Simulation summary

Within an optimally tuned hybrid, monoclinic B3 H4 Na3 O8 (space group Cc, No. 9) is found to have a calculated energy band gap of 9.01 eV.
Within r2SCAN meta-GGA, orthorhombic Ga1 H6 N1 (space group Pmn2_1, No. 31) is found to have a calculated energy band gap of 5.42 eV.
RuSiO4 (space group I41md) was studied in DFT (PBEsol), where its calculated energy band gap equals 0.00 eV.
Within DFT (PBE), face-centered cubic Ag (under 20 GPa) is found to have a calculated energy band gap of 0.00 eV. Experiment gives Ag (Fm-3m) at ambient pressure a band gap of 0 eV (a metal, no gap).
Within r2SCAN meta-GGA, rhombohedral Ca4 Mn1 O5 (space group R-3m, No. 166) is found to have a calculated energy band gap of 2.52 eV.
gamma-SnF2 was studied in r2SCAN+rVV10, where its calculated energy band gap equals 3.59 eV.
trigonal Sb1 Sn1 (space group P-3m1, No. 164) was studied in rVV10, where its calculated energy band gap equals 0.00 eV. Experiment gives Sb1 Sn1 (phase not stated) a band gap of 0 eV (a metal, no gap).
CuPt-ordered Ga0.5Al0.5As was studied in an optimally tuned hybrid with spin-orbit coupling, where its calculated energy band gap equals 1.72 eV.
CsWO3(OH) (space group P21/c) was studied in HSE06 hybrid DFT, where its calculated energy band gap equals 6.38 eV.
tetragonal Na1 O6 Re1 Sr2 (space group I4/m, No. 87) was studied in HSE06 hybrid DFT, where its calculated energy band gap equals 3.49 eV.
Within HSE06 hybrid DFT, orthorhombic O2 Rb2 (space group Pnma, No. 62) is found to have a calculated energy band gap of 3.98 eV.
rhombohedral Mg4 Ni1 S5 (space group R-3m, No. 166) was studied in HSE06 hybrid DFT, where its calculated energy band gap equals 2.60 eV.
graphite (C) (space group P6_3/mmc, No. 194) ((0001) plane strained biaxially by +2.4%) was studied in DFT (PBEsol), where its calculated energy band gap equals 0.00 eV. When unstrained C (graphite, P63/mmc) is measured, the band gap is 0.0 eV (0 K).
Within DFT (PBEsol), Pd2Au3In2Sn3 (space group P2/m) is found to have a calculated energy band gap of 0.00 eV.
A (111) slab of Mn1 Pt3 (~9 Å thick) was studied in DFT (PBEsol), where its calculated energy band gap equals 0.00 eV.
iron pyrite (FeS2) (under 5 GPa) was studied in GLLB-SC, where its calculated energy band gap equals 1.41 eV.
tetragonal Br4 Pt1 Tl2 (space group P4/mmm, No. 123) was studied in rev-vdW-DF2, where its calculated energy band gap equals 0.84 eV.
Within r2SCAN meta-GGA, monoclinic As1 Li1 (space group P2_1/c, No. 14) is found to have a calculated energy band gap of 0.73 eV.
Within rev-vdW-DF2, rhombohedral Bi2 S1 Sb2 Te2 (space group R-3m, No. 166) is found to have a calculated energy band gap of 0.00 eV.
Within r2SCAN meta-GGA, a (100) slab of anatase-type SnO2 (slab thickness = 8.0 Å) is found to have a calculated energy band gap of 2.12 eV. Measurements on bulk SnO2 (P42/mnm) find a band gap of 3.6 eV (bulk).
Within GW (G0W0@PBE), YNiSb (space group F-43m) (at 3 GPa) is found to have a calculated energy band gap of 0.90 eV.
Within HSE06@PBE, BeZnSeTe (space group R3m) is found to have a calculated energy band gap of 2.33 eV.
Within DFT (PBEsol), GaAl3As4 (space group I-42m) is found to have a calculated energy band gap of 1.35 eV. In experiments on Ga0.25Al0.75As (alloy, F-43m), the band gap is 2.0 eV (300 K, indirect, Schottky barrier photoresponse).
Within PBEsol+D3(BJ), tetragonal Ca1 Cl4 Hg1 (space group P-4m2, No. 115) is found to have a calculated energy band gap of 1.44 eV.
rhombohedral Cu2 In1 O4 Sc1 (space group R-3m, No. 166) was studied in DFT (PBEsol), where its calculated energy band gap equals 0.75 eV.
orthorhombic Ag2 Cu2 O8 Pb1 Pd2 (space group Fmmm, No. 69) was studied in r2SCAN meta-GGA, where its calculated energy band gap equals 0.00 eV.
rhombohedral ordered Hf0.5Zr0.5N (space group R3m, No. 160) was studied in HSE06 hybrid DFT, where its calculated energy band gap equals 0.00 eV.
rhombohedral Li1 S2 Sc1 (space group R-3m, No. 166) was studied in HSE06 hybrid DFT, where its calculated energy band gap equals 2.44 eV.
trigonal Be2 Ca1 N2 (space group P-3m1, No. 164) was studied in HSE06 hybrid DFT, where its calculated energy band gap equals 3.08 eV.
rhombohedral Ge1 O6 Rb2 Te1 (space group R3, No. 146) was studied in r2SCAN meta-GGA, where its calculated energy band gap equals 3.50 eV.
Tl2CuIn3Se6 (space group R3m) was studied in r2SCAN meta-GGA, where its calculated energy band gap equals 0.12 eV.
Within r2SCANh, Ba4Cu3ScO8 (space group I4/mmm) is found to have a calculated energy band gap of 2.24 eV.